First-principles data

r²SCAN gives CsIrP$_{2}$O$_{8}$ [#12] a total spin moment of 0.00 μB/formula unit. revPBE predicts that Hf2TiSe6 [Immm] (remark: another spin order may be lower) has a net magnetic moment of 0.66 μB/formula unit.